- BiRbS2 (space group R-3m, rhombohedral), p-type transport: r2SCAN + SOC (remark: The undoped crystal's own electrons and holes change the coefficient by 10 μV/K or more up to 10¹⁸ per cm³ at 900 K, and the second set's often at heavier doping and lower temperature too. Those values hang on the gap, and on giving electrons and holes the same relaxation time. r2SCAN usually makes a gap too narrow. HSE06 gives these bands a gap of 1.49 eV) highest power factor over relaxation time (300 K) 63 ×10¹⁰ W/(m K² s), highest power factor over relaxation time (600 K) 78 ×10¹⁰ W/(m K² s), highest power factor over relaxation time (900 K) 79 ×10¹⁰ W/(m K² s)